[PET-OMAD-S (machine-learned potential)] MgCl2 (Pnnm, No. 58): cell volume = 128.3 Å³, number of formula units Z = 2
[mBEEF] Zr6InAl (Pm-3): cell volume = 172.6 Å³, number of formula units Z = 1
[r²SCAN+rVV10] V3Fe (Pm-3n, No. 223): cell volume = 97.58 Å³, number of atoms in the cell = 8, volume per atom = 12.20 Å³
[r²SCAN+SOC] TaIrRhAl (I-4m2, No. 119): cell volume (8 atoms) = 118.7 Å³